First-principles data

## Ca7Mg3 in C2/m
DFT (r2SCAN) results
states at the Fermi level per eV per atom of its element (Ca 3d): 1.05

## W2Ru5SiB2 in P4/mbm
DFT (r2SCAN) results
states at the Fermi level per eV per atom of its element (W 5d): 0.89
states at the Fermi level per eV per atom of its element (Ru 4d): 0.32
states at the Fermi level per eV per atom of its element (Si 3p): 0.027
states at the Fermi level per eV per atom of its element (B 2p): 0.045

## Sr-Zn-Sn compound Sr3ZnSn3 in C2/m
DFT (r2SCAN) results
states at the Fermi level per eV per atom of its element (Sr 4d): 0.18
states at the Fermi level per eV per atom of its element (Zn 3d): 0.003
states at the Fermi level per eV per atom of its element (Sn 5s): 0.020
states at the Fermi level per eV per atom of its element (Sn 5p): 0.13

## Ca-La-Pt-Cu compound CaLaPtCu in F-43m
DFT (r2SCAN) results
states at the Fermi level per eV per atom of its element (Ca 3d): 0.32
states at the Fermi level per eV per atom of its element (La 5d): 1.19
states at the Fermi level per eV per atom of its element (La 4f): 0.086
states at the Fermi level per eV per atom of its element (Pt 5d): 0.18
states at the Fermi level per eV per atom of its element (Cu 3d): 0.10

## Sc-Fe-Rh-Ir compound ScFeRhIr in F-43m
DFT (r2SCAN) results
states at the Fermi level per eV per atom of its element (Sc 3d): 0.23
states at the Fermi level per eV per atom of its element (Fe 3d): 0.61
states at the Fermi level per eV per atom of its element (Rh 4d): 0.28
states at the Fermi level per eV per atom of its element (Ir 5d): 0.082

## gold zinc silicide Au8Zn2Si in Cm
DFT (r2SCAN) results
states at the Fermi level per eV per atom of its element (Au 5d): 0.057
states at the Fermi level per eV per atom of its element (Zn 3d): 0.003
states at the Fermi level per eV per atom of its element (Si 3p): 0.22

## Sr-Ca-Zn compound SrCa6Zn2 in C2/m
DFT (r2SCAN) results
states at the Fermi level per eV per atom of its element (Sr 4d): 1.04
states at the Fermi level per eV per atom of its element (Ca 3d): 0.77
states at the Fermi level per eV per atom of its element (Zn 3d): 0.007

## Ga-Al compound Ga4Al3 in C2/m
DFT (r2SCAN) results
states at the Fermi level per eV per atom of its element (Ga 4s): 0.096
states at the Fermi level per eV per atom of its element (Ga 4p): 0.25
states at the Fermi level per eV per atom of its element (Al 3p): 0.22

## Y5Si2B8 in P4/mbm
DFT (r2SCAN) results
states at the Fermi level per eV per atom of its element (Y 4d): 0.52
states at the Fermi level per eV per atom of its element (Si 3p): 0.16
states at the Fermi level per eV per atom of its element (B 2p): 0.15

## Rb2TaPo3O12 in R-3m
DFT (r2SCAN) results
states at the Fermi level per eV per atom of its element (Ta 5d): 0.13
states at the Fermi level per eV per atom of its element (Po 6p): 0.021
states at the Fermi level per eV per atom of its element (O 2p): 0.18

## Pt-Ag compound PtAg in Pmmn
DFT (r2SCAN) results
states at the Fermi level per eV per atom of its element (Pt 5d): 0.52
states at the Fermi level per eV per atom of its element (Ag 4d): 0.034

## Cs-In-Bi compound Cs2In7Bi in P-4m2
DFT (r2SCAN) results
states at the Fermi level per eV per atom of its element (In 5s): 0.050
states at the Fermi level per eV per atom of its element (In 5p): 0.42
states at the Fermi level per eV per atom of its element (Bi 6s): 0.078
states at the Fermi level per eV per atom of its element (Bi 6p): 0.41

## Mn2Fe2NiIrAl2 in P-4m2
DFT (r2SCAN) results
states at the Fermi level per eV per atom of its element (Mn 3d): 0.48
states at the Fermi level per eV per atom of its element (Fe 3d): 1.09
states at the Fermi level per eV per atom of its element (Ni 3d): 0.33
states at the Fermi level per eV per atom of its element (Ir 5d): 0.48
states at the Fermi level per eV per atom of its element (Al 3p): 0.23

## Ca-Sc-Zr-Bi compound Ca2ScZrBi4 in P2/m
r2SCAN+rVV10 results
states at the Fermi level per eV per atom of its element (Ca 3d): 0.13
states at the Fermi level per eV per atom of its element (Sc 3d): 0.19
states at the Fermi level per eV per atom of its element (Zr 4d): 0.26
states at the Fermi level per eV per atom of its element (Bi 6s): 0.003
states at the Fermi level per eV per atom of its element (Bi 6p): 0.33